Calculated properties

Within r2SCAN, KNaTeF$_{6}$ in P312, #149 is found to have a m$_{h}$ (∥ ab) of 14 m0 and a hole effective mass along c of 44 m0. potassium praseodymium neptunium sulfide (K$_{4}$Pr$_{3}$NpS$_{8}$) in R$\bar{3}$m, #166 was studied in r²SCAN+rVV10, where its m$_{h}$ (∥ ab) equals 1.6 m0 and its hole effective mass along c equals 36 m0. GaSiSe3 in C2/m was studied in r²SCAN+rVV10, where its b-axis hole effective mass equals 0.62 m0, its hole effective mass at 9° from the a axis equals 0.86 m0 and its effective hole mass along a direction tilted 9° from the normal to the a–b plane equals 1.6 m0. C8H8INO4S in P-1 was studied in r²SCAN+rVV10, where its hole effective mass at 15° from the a axis equals 41 m0. rubidium copper selenide (RbCuSe$_{4}$) in P2$_{1}$2$_{1}$2$_{1}$, #19 was studied in r²SCAN+rVV10, where its hole effective mass along the a axis equals 2.5 m0, its b-axis hole effective mass equals 2.8 m0 and its hole effective mass along c equals 3.0 m0. C13H15Cl2NO3Ru in P-1 was studied in r²SCAN+rVV10, where its b-axis hole effective mass equals 3.7 m0. Within r2SCAN, Ca2P2S6 in P21/c is found to have a hole effective mass at 13° from the c axis of 1.6 m0, a m$_{h}$* (13° from a*) of 2.3 m0 and a b-axis hole effective mass of 5.0 m0. Na2Ga2GeO6 in C2/m was studied in r2SCAN, where its b-axis hole effective mass equals 1.6 m0, its effective mass of holes at an angle of 2° to [101] equals 3.6 m0 and its effective mass of holes at an angle of 9° to [10$\bar{1}$] equals 11 m0. strontium thorium bromide (SrThBr$_{6}$) in C2/m, #12 was studied in r²SCAN+rVV10, where its hole effective mass at 4° from the c axis equals 3.7 m0, its b-axis hole effective mass equals 3.7 m0 and its m$_{h}$* (4° from a*) equals 7.9 m0. Ba3NpHf2O9 in P-3m1 was studied in r2SCAN, where its m$_{h}$ (∥ ab) equals 14 m0 and its hole effective mass along c equals 40 m0. Within r2SCAN, calcium yttrium gallium oxide (CaYGa$_{3}$O$_{7}$) in Cmm2, #35 is found to have a b-axis hole effective mass of 1.6 m0, a hole effective mass along the a axis of 4.0 m0 and a hole effective mass along c of 14 m0. RaFe$_{2}$OS$_{2}$ in Pmmn, #59 was studied in r2SCAN, where its hole effective mass along the a axis equals 6.9 m0, its b-axis hole effective mass equals 20 m0 and its hole effective mass along c equals 21 m0. dipotassium diselenide (K$_{2}$Se$_{2}$) in P$\bar{6}$2m, #189 was studied in r²SCAN+rVV10, where its m$_{h}$ (∥ ab) equals 3.0 m0 and its hole effective mass along c equals 0.89 m0. RbNp2Br7 in Cmmm was studied in r²SCAN+rVV10, where its hole effective mass along c equals 2.6 m0, its hole effective mass along the a axis equals 4.9 m0 and its b-axis hole effective mass equals 35 m0. IrSbXeF$_{12}$ in Cc, #9 was studied in r²SCAN+rVV10, where its hole effective mass along the a axis equals 6.5 m0. Within r2SCAN, cesium sodium thorium oxide (CsNaThO$_{3}$) in P2$_{1}$/m, #11 is found to have a m$_{h}$* (3° from a*) of 3.0 m0, a b-axis hole effective mass of 7.5 m0 and a hole effective mass at 3° from the c axis of 13 m0.